Computed values

DFT (PBEsol) predicts that CoNi2Cu3Al6 (Pm) ((001) plane strained biaxially by +4.5%, remaining dimensions unchanged) has a mean nearest-neighbour (NN) spacing of 2.542 Å, a shortest center-to-vertex distance in the Ni coordination polyhedron of 2.509 Å and a longest center-to-vertex distance in the Ni coordination polyhedron of 2.615 Å.

r2SCAN + spin-orbit coupling gives electrons in KMg(NH)(NH2) (Pnma) a Seebeck coefficient at room temperature and a carrier concentration of 1e+18 cm⁻³ of -383 μV K⁻¹, a Seebeck coefficient at room temperature and a carrier concentration of 1e+19 cm⁻³ of -194 μV K⁻¹ and a Seebeck coefficient at room temperature and a carrier concentration of 1e+20 cm⁻³ of -60 μV K⁻¹.

r2SCAN+U and HSE06 predicts that Ba3Fe2TiO9 (P63mc) has an ε_∞ of 6.23, a lattice contribution to the static dielectric constant of 24.6, a refr. index of 2.50, a refractive index anisotropy (Δn) of 0.058, an optical reflectivity at photon energies below E_g of 0.183 and an electronic polarizability of 29.7 Å³ per formula unit.

r2SCAN meta-GGA predicts that iridium-193 Mössbauer spectra of Y3Mg3RhIrCu (P-6) has an Ir IS vs. Ir metal of 2.16 mm/s.